Computed values

CoGaY2 (Amm2, no. 38) by r2SCAN -> reflectance (450 nm) 48 %, reflectance (550 nm) 53 %, reflectance (633 nm) 58 %, reflectance (650 nm) 58 %